Calculated properties

Pm-3m MgAu(110) on Fd-3m Co3O4(110) by r²SCAN+rVV10 -> shortest distance across 1.91 Å, interface dipole -1.07 eV
orthorhombic Ag₂GeTeS₂ [Imm2, no. 44], vanadium substitutional on Ge by r²SCAN+rVV10 with HSE06 band edges -> unpaired electrons (charge 0) 1, unpaired electrons (charge -1) 2
tetragonal PtSn₂O₆ [P4₂/mnm, no. 136] by r²SCAN+rVV10 -> net magnetic moment 0.00 μB per atom
Mg3Sb2 [P-3m1], at 300 K by r²SCAN+rVV10 -> lattice thermal conductivity 1.6 W/(m K), isotopically pure lattice thermal conductivity 1.6 W/(m K), lattice thermal conductivity in 100 nm grains 1.3 W/(m K), lattice thermal diffusivity 1.0 mm²/s, isochoric heat capacity 1.51 MJ/(m³ K), heat capacity weighted anharmonic linewidth percent of frequency 6.0 [experiment: thermal conductivity 1.4 W/(m K) (300 K, lattice part, p-type, approximate)]
monoclinic CsCoAsCl₆ [C2, no. 5] by r²SCAN+U+rVV10 -> electron mass (along b) 25 m_e
tetragonal Be₂CuScTe₄ [I4̄2m, no. 121] by DFT (PBEsol) -> formation energy -0.41 eV per atom
interface of Ge with Cd₀.₂₅Zn₀.₇₅Se, (110) orientation, at the in-plane lattice constant of GaAs by HSE06 with spin–orbit coupling (remark: this method failed a lab check: barrier for electrons) -> electron barrier from the first layer into the second -0.133 eV
tetragonal Cd₃BeTe₄ [I4̄2m, no. 121], n-type carriers by HSE06 with spin–orbit coupling -> highest power factor over relaxation time (300 K) 1.4 ×10¹⁰ W/(m K² s), highest power factor over relaxation time (600 K) 5.2 ×10¹⁰ W/(m K² s), highest power factor over relaxation time (900 K) 16 ×10¹⁰ W/(m K² s)
monoclinic MgPd₄Cu [C2/m, no. 12] by r2SCAN meta-GGA -> volume 14.5 Å³ per atom
SrNiAgGe2 [I-4m2] by r2SCAN meta-GGA -> reflectance (450 nm) 48 %, reflectance (550 nm) 40 %, reflectance (633 nm) 35 %, reflectance (650 nm) 36 %
rhombohedral CaGa₂Sb₂O₇ [R32, no. 155] by r2SCAN meta-GGA (remark: without LO-TO splitting) -> highest zone-center phonon frequency 874 cm⁻¹
orthorhombic Ba₂SnBiSb [Pmmn, no. 59] by r²SCAN+rVV10 -> states at the Fermi level per eV per atom of its element (Sb 5p) 0.30
In2TeSe2 [I41md] by r²SCAN with spin–orbit coupling -> undoped conductivity over relaxation time (a, 900 K) 0.00018 ×10¹⁸ per Ω m s, undoped conductivity over relaxation time (c, 900 K) 0.00017 ×10¹⁸ per Ω m s
rhombohedral NiPt₃Au₄ [R3̄m, no. 166] by DFT (PBEsol) -> density of states within about 0.4 eV of the Fermi level 0.933 states/eV per atom, spin polarisation near the Fermi level -20.60 %, highest zone-centre vibration of the computed cell 195.9 cm⁻¹, largest spin moment on one atom 0.448 μB, energy of mixing from PtAu and NiAu in the R-3m structure -7.849 meV/atom
wurtzite GaN, pair made of a B substitutional on Ga and the F interstitial by r2SCAN meta-GGA (remark: B_Ga–F_i(+1) can rearrange into a lower defect; B_Ga–F_i can rearrange into a lower defect; the host may rearrange around B_Ga–F_i(+1); F_i can rearrange into a lower defect) -> binding energy (positive if they attract) (B_Ga(0) + F_i(+1) → B_Ga–F_i(+1)) 1.47 eV
ordered Hf₀.₅Zr₀.₅O₂ [Pc, no. 7], pair made of a Sc substitutional on Hf and a Ti substitutional on Hf, atomically ordered alloy by PBE0 -> transition level above valence band (0/-1) 1.16 eV, transition level above valence band (-1/-2) 4.28 eV, transition level above valence band (-2/-3) 5.62 eV
cubic NiZrF₆ [Fm3̄m, no. 225], (001) in-plane biaxial strain of -1.5% by DFT (PBEsol) -> lowest optical phonon at the zone centre (negative if imaginary) -75.90 cm⁻¹
triclinic C₁₇H₁₄O₃S [P1̄, no. 2] by r²SCAN+rVV10 -> field gradient Vzz (S) 8.24 ×10²¹ V/m², field gradient's asymmetry (S) 0.08, quadrupole coupling size (S) 13.8 MHz, highest NQR line (S) 6.92 MHz
hexagonal ordered GaSe₀.₇₅S₀.₂₅ [P6₃mc, no. 186], [11̄00] axis strained uniaxially by +1.2% by rev-vdW-DF2 -> mean electron effective mass 0.12 electron masses
amorphous Ti43Nb36Ta21 oxide by r²SCAN+rVV10 (remark: a learned potential made the glass) -> density 5.075 g/cm³, Young's modulus 103.189 GPa, mean coordination of the cations 5.724, mean bond length 1.961 Å, formation energy -3.062 eV/atom
CuAl2-type Mn₂B by DFT-LDA -> spin moment of Mn 0.00 μB, spin moment of B 0.00 μB
orthorhombic Bi₃GaO₆ [Cmc2₁, no. 36], n-type carriers by r²SCAN with spin–orbit coupling -> Seebeck coefficient at 300 K (doping 1e+18 per cm³) -534 μV/K, Seebeck coefficient at 300 K (doping 1e+19 per cm³) -338 μV/K, Seebeck coefficient at 300 K (doping 1e+20 per cm³) -161 μV/K, Seebeck coefficient at 300 K (doping 1e+21 per cm³) -48 μV/K
tetragonal ErYCu₂O₂S₂ [P4mm, no. 99] by r²SCAN shifted to the HSE06 gap (remark: 4f levels left out) -> calculated onset above band gap 0.05 eV, onset of direct absorption at 10 per μm 3.86 eV, direct absorption at 589 nm 0.00 per μm, efficiency of an ideal solar cell 0.5 μm thick by direct absorption 7.9 %
monoclinic GeO₂N [Pm, no. 6] by r²SCAN+rVV10 -> energy above hull 147 meV/atom, cohesive energy 4.93 eV/atom, density 3.48 g/cm³
3R-WS2 [R3m], +3.6% uniaxial strain along [11-20], other dimensions held by rev-vdW-DF2 -> energy relative to the unstrained cell 15.34 meV/atom, uniaxial stress, positive in tension 7.619 GPa
monoclinic C₂₀H₁₀Br₂N₂ [C2/c, no. 15] by r²SCAN+rVV10 -> formation energy 0.06 eV per atom
triclinic CaHf₁₅O₃₁ [P1, no. 1] by r2SCAN meta-GGA -> energy above hull 60 meV/atom, cohesive energy 7.67 eV/atom, density 9.89 g/cm³, formation energy with spin-orbit coupling -3.721 eV/atom, cohesive energy with spin-orbit coupling 7.56 eV/atom
Nb(110) [Im3̄m]/SnO₂(100) [P4₂/mnm] by r²SCAN+rVV10 -> shortest distance across 1.98 Å, interface dipole -1.23 eV
tetragonal CdSiBi₂ [I4̄2d, no. 122], [100] axis strained uniaxially by -2% by sX-LDA -> calculated band gap 0.00 eV
Al(001)–PtSi(210) interface by r²SCAN+rVV10 (remark: this method failed its lab check) -> work of separation 2.33 J/m², work of adhesion (at most twice the metal's surface energy) 2.33 J/m², contact angle 19 degrees
tetragonal V₅Te₂ [I4/mmm, no. 139] by rVV10 (remark: without LO-TO splitting) -> highest zone-center phonon frequency 296 cm⁻¹
triclinic Cs₂Al₂O(AsO₄)₂ [P1̄, no. 2], free holes by r²SCAN with spin–orbit coupling (remark: The holes are so heavy that they may hop rather than move in bands, which the calculation assumes) -> highest power factor over relaxation time (300 K) 6.1 ×10¹⁰ W/(m K² s), highest power factor over relaxation time (600 K) 6.8 ×10¹⁰ W/(m K² s), highest power factor over relaxation time (900 K) 6.9 ×10¹⁰ W/(m K² s)